Computed values

Crystal, Symmetry, Functional, Thin-film extinction coefficient (k) at λ = 193 nm, n_film(193 nm)
Sn3CrZn8O2N10, Pc, "r²SCAN with the gap of HSE06, with independent particles", 1.11, 2.16